compound  space group  experimental value  functional  heat capacity at constant volume (50 K) [J/(mol K)]  heat capacity at constant volume (100 K) [J/(mol K)]  heat capacity at constant volume (200 K) [J/(mol K)]  heat capacity at constant volume (298 K) [J/(mol K)]  heat capacity at constant volume (600 K) [J/(mol K)]  heat capacity at constant volume (1000 K) [J/(mol K)]
tetragonal Cu2MgSiSe4  #121  -  DFT (r2SCAN)  63.2  121.6  168.8  184.0  195.2  198.4
orthorhombic Cu2NiO3  #59  -  r2SCAN+U  16.8  51.0  99.0  121.2  141.6  146.4
orthorhombic Rb2PdTe2  #71  -  r2SCAN+rVV10  73.5  105.0  119.0  122.0  124.0  124.5
tetragonal Ba4BiAsO  #107  -  r2SCAN+rVV10  100.8  140.7  163.1  168.7  172.9  174.3
C6H12N6O10Zn  P-1  -  r2SCAN+rVV10  88  189  312  406  595  710
rhombohedral NaSr3BiO6  #167  -  DFT (r2SCAN)  48  122  201  234  263  271
tetragonal TbBi2O4I  #123  -  DFT (r2SCAN)  56.0  99.2  149.6  172.0  192.0  196.8
hexagonal ZrCoSn  #189  -  DFT (r2SCAN)  19.5  48.0  66.3  70.8  73.8  74.4
β-elemental tantalum (Ta)  #136  Ta (bcc, Im-3m): heat capacity 25.7 J/(mol K) (298 K)  DFT (r2SCAN)  9.8  18.7  23.1  24.1  24.7  24.9
BaLaBS4  P21/m  -  DFT (r2SCAN)  46.2  91.0  133.7  151.9  168.0  172.2
hexagonal Ba2CuZn2P3  #194  -  DFT (r2SCAN)  66.4  130.4  176.0  188.0  196.8  198.4
rhombohedral ordered Mg0.2Cd0.8Se  #160  -  r2SCAN+rVV10  20.6  35.4  45.2  47.6  49.4  49.6